Simulation summary

A film with its surfaces parallel to the (110) planes of CoRuY2 (thickness ≈ 7 Å) was studied in PBEsol+DMFT, where its γel equals 32.540 mJ/(mol K²).
Pd8Nb [I4/mmm, tetragonal] was studied in PBEsol+DMFT, where its γel equals 10.422 mJ/(mol K²).
Ta3NbIr2Al6 [P3m1] was studied in PBEsol+DMFT, where its γel equals 18.10 mJ/(mol K²).
Within PBEsol+DMFT, Ni4PdIr3 [Pmm2, orthorhombic] is found to have a γel of 37.360 mJ/(mol K²).
Within PBEsol+DMFT, In3V2HfTi6 [Cmmm, orthorhombic] is found to have a γel of 42.97 mJ/(mol K²).
Within PBEsol+DMFT, Mo2WTaN4 [P-3m1, trigonal] (pressurized to 3 GPa) is found to have a γel of 6.992 mJ/(mol K²).
Mn3Nb2Ti [P4/mmm, tetragonal] (+3.6% [001] uniaxial strain, lateral dimensions fixed) was studied in PBEsol+DMFT, where its γel equals 20.142 mJ/(mol K²).
Within PBEsol+DMFT, Ga2Co2Y [I4/mmm, tetragonal] is found to have a γel of 7.445 mJ/(mol K²).
Within PBEsol+DMFT, Sc2TiTe4 [Cmmm] (on the lattice of Sc2HfTe4) is found to have a γel of 36.477 mJ/(mol K²).
Ti2VB6 [P6/mmm] was studied in PBEsol+DMFT, where its γel equals 7.020 mJ/(mol K²).
IrCrTe [Cmcm, orthorhombic] (pressurized to 4 GPa) was studied in PBEsol+DMFT, where its γel equals 3.429 mJ/(mol K²).
Ta2VSiC4 [P3m1] was studied in PBEsol+DMFT, where its γel equals 11.720 mJ/(mol K²).
Within PBEsol+DMFT, FeTa7 [Im-3m, cubic] is found to have a γel of 28.928 mJ/(mol K²).
CrTaB4 [P6/mmm, hexagonal] was studied in PBEsol+DMFT, where its γel equals 15.264 mJ/(mol K²).
Within PBEsol+DMFT, SnHfV2S8 [P2/m] (on the lattice of SnHfNb2S8) is found to have a γel of 73.01 mJ/(mol K²).
Ni5Ir [Cmmm, orthorhombic] was studied in PBEsol+DMFT, where its γel equals 42.426 mJ/(mol K²).